Simulation summary

1. Pb2MgS3 in I4/mmm: DFT-PBEsol volume of the conventional unit cell 281.9 Å³, number of formula units Z 2
2. Sc2O2S in P-3m1: SevenNet-0 (machine-learned potential) volume of the conventional unit cell 68.45 Å³, number of formula units Z 1
3. WMnFeGa in P4222: MACE-MPA-0 (machine-learned potential) volume of the conventional unit cell 209.2 Å³, number of formula units Z 4
4. SrCaSn2O6 in Fm-3m: DFT-PBE volume of the conventional unit cell 547.2 Å³, number of formula units Z 4, volume per atom 13.68 Å³
5. BaAu3Sb in Cmcm: r2SCAN+rVV10 volume of the conventional unit cell 501.2 Å³, number of atoms in the cell 20
6. Ti3MoGa2 in P-3m1: DFT-r2SCAN volume of the conventional unit cell 93.36 Å³, number of formula units Z 1
7. Ca2Mn2Si3O12 in I41/acd: r2SCAN+U volume of the conventional unit cell (152 atoms) 1646 Å³
8. Ta3V3In2 in I4mm: DFT-r2SCAN volume of the conventional unit cell 273.4 Å³, number of formula units Z 2
9. MgTi3N4 in R-3m: DFT-r2SCAN volume of the conventional unit cell (hexagonal axes) 230.6 Å³, number of formula units Z 3
10. BaAu3P in Cmcm: DFT-r2SCAN volume of the conventional unit cell (Z = 4) 450.6 Å³, volume per atom 22.53 Å³
11. TiWCu in I4mm: MS0 volume of the conventional unit cell (6 atoms) 86.57 Å³
12. CoPt2Ni in Pmmm: SevenNet-0 (machine-learned potential) volume of the conventional unit cell (4 atoms) 53.86 Å³